Simulation summary

- orthorhombic SrSc2S4 [Pnma, no. 62]: r2SCAN cell volume (Z = 4) 607.6 Å³, volume per atom 21.70 Å³